Compound & Space group & Method & Cell volume [Å³] & Number of atoms in the cell \\
\hline
tetragonal cesium metaarsenite & No. 81 & r2SCAN & 410.9 & 16 \\
triclinic AgCu₃Ge₂S₆ & No. 1 & r2SCAN & 230.7 & 12 \\